crystal	space group	case	functional	remark	result
chalcopyrite MgSiAs₂	-	T = 600 K	r2SCAN meta-GGA	-	phononic part of the thermal conductivity for heat flow along the crystallographic a axis 9.2 W m⁻¹ K⁻¹; κph ∥ b 9.2 W m⁻¹ K⁻¹; κL,c 9.4 W m⁻¹ K⁻¹
BeSnAsP	Cc	at 600 K	r2SCAN meta-GGA	-	phonon thermal conductivity (κph) 12 W m⁻¹ K⁻¹; isotopically pure κph 12 W m⁻¹ K⁻¹; lattice thermal conductivity at a grain size of 100 nm 5.0 W m⁻¹ K⁻¹; lattice thermal diffusivity (D_lat) 6.4 mm²/s; isochoric heat capacity per unit volume 1.88 MJ/(m³ K); heat-capacity-weighted mean anharmonic linewidth relative to frequency (%) 1.1
Zn₂ZrF₈	#12	T = 300 K	r2SCAN meta-GGA	-	phononic part of the thermal conductivity for heat flow along the crystallographic a axis 2.1 W m⁻¹ K⁻¹; κph ∥ b 2.8 W m⁻¹ K⁻¹; κL,c 2.2 W m⁻¹ K⁻¹
Mn2GeS4	Pnma	at 600 K	r2SCAN meta-GGA	-	phononic part of the thermal conductivity for heat flow along the crystallographic a axis 0.93 W m⁻¹ K⁻¹; κph ∥ b 1.3 W m⁻¹ K⁻¹; κL,c 1.7 W m⁻¹ K⁻¹
SrAl₂Te₂Se₂	#66	T = 600 K	r²SCAN+rVV10	-	phonon thermal conductivity (κph) 0.62 W m⁻¹ K⁻¹; isotopically pure κph 0.62 W m⁻¹ K⁻¹; lattice thermal conductivity at a grain size of 100 nm 0.55 W m⁻¹ K⁻¹; lattice thermal diffusivity (D_lat) 0.46 mm²/s; isochoric heat capacity per unit volume 1.35 MJ/(m³ K); heat-capacity-weighted mean anharmonic linewidth relative to frequency (%) 5.9
Mg₂ZnTe₃	#9	T = 300 K	r²SCAN+rVV10	-	phononic part of the thermal conductivity for heat flow along the crystallographic a axis 10 W m⁻¹ K⁻¹; κph ∥ b 9.3 W m⁻¹ K⁻¹; κL,c 10 W m⁻¹ K⁻¹
ScRuSbO₆	#102	T = 600 K	r2SCAN meta-GGA	-	phononic part of the thermal conductivity for heat flow along the crystallographic a axis 9.5 W m⁻¹ K⁻¹; κph ∥ b 9.5 W m⁻¹ K⁻¹; κL,c 12 W m⁻¹ K⁻¹
Ba₂FeSbS₅	#62	T = 300 K	r²SCAN+rVV10	-	phonon thermal conductivity (κph) 1.6 W m⁻¹ K⁻¹; isotopically pure κph 1.6 W m⁻¹ K⁻¹; lattice thermal conductivity at a grain size of 100 nm 1.1 W m⁻¹ K⁻¹; lattice thermal diffusivity (D_lat) 1.1 mm²/s; isochoric heat capacity per unit volume 1.45 MJ/(m³ K); heat-capacity-weighted mean anharmonic linewidth relative to frequency (%) 2.5
wolframite InTaO₄	#13	T = 300 K	r2SCAN meta-GGA	-	phononic part of the thermal conductivity for heat flow along the crystallographic a axis 13 W m⁻¹ K⁻¹; κph ∥ b 9.5 W m⁻¹ K⁻¹; κL,c 16 W m⁻¹ K⁻¹
orthorhombic perovskite CaZrS₃	-	T = 600 K	r2SCAN meta-GGA	-	phononic part of the thermal conductivity for heat flow along the crystallographic a axis 1.3 W m⁻¹ K⁻¹; κph ∥ b 1.3 W m⁻¹ K⁻¹; κL,c 1.2 W m⁻¹ K⁻¹
Ba8Te4Se3S	R-3m	at 300 K	r²SCAN+rVV10	-	phononic part of the thermal conductivity for heat flow along the crystallographic a axis 3.4 W m⁻¹ K⁻¹; κph ∥ b 3.4 W m⁻¹ K⁻¹; κL,c 4.5 W m⁻¹ K⁻¹
ZnSiAs2	R3m	at 600 K	r2SCAN meta-GGA	metallic, and in good metals electrons carry most of the heat; the lattice part leaves out scattering by electrons, so may be too high	phonon thermal conductivity (κph) 7.6 W m⁻¹ K⁻¹; isotopically pure κph 7.6 W m⁻¹ K⁻¹; lattice thermal conductivity at a grain size of 100 nm 4.4 W m⁻¹ K⁻¹; lattice thermal diffusivity (D_lat) 4.1 mm²/s; isochoric heat capacity per unit volume 1.86 MJ/(m³ K); heat-capacity-weighted mean anharmonic linewidth relative to frequency (%) 2.5
Li2MgSiO4	P21/c	at 300 K	r2SCAN meta-GGA	-	phonon thermal conductivity (κph) 11 W m⁻¹ K⁻¹; isotopically pure κph 11 W m⁻¹ K⁻¹; lattice thermal conductivity at a grain size of 100 nm 6.7 W m⁻¹ K⁻¹; lattice thermal diffusivity (D_lat) 4.1 mm²/s; isochoric heat capacity per unit volume 2.64 MJ/(m³ K); heat-capacity-weighted mean anharmonic linewidth relative to frequency (%) 1.6
Ba₆Te₃Se₂S	#12	T = 300 K	r²SCAN+rVV10	-	phononic part of the thermal conductivity for heat flow along the crystallographic a axis 4.2 W m⁻¹ K⁻¹; κph ∥ b 3.9 W m⁻¹ K⁻¹; κL,c 3.8 W m⁻¹ K⁻¹
K₂TcI₆	#14	T = 300 K	r²SCAN+rVV10	-	phonon thermal conductivity (κph) 0.33 W m⁻¹ K⁻¹; isotopically pure κph 0.33 W m⁻¹ K⁻¹; lattice thermal conductivity at a grain size of 100 nm 0.29 W m⁻¹ K⁻¹; lattice thermal diffusivity (D_lat) 0.31 mm²/s; isochoric heat capacity per unit volume 1.06 MJ/(m³ K); heat-capacity-weighted mean anharmonic linewidth relative to frequency (%) 7.5
Mg₂GeSe₄	#121	T = 600 K	r²SCAN+rVV10	-	phononic part of the thermal conductivity for heat flow along the crystallographic a axis 1.6 W m⁻¹ K⁻¹; κph ∥ b 1.6 W m⁻¹ K⁻¹; κL,c 2.4 W m⁻¹ K⁻¹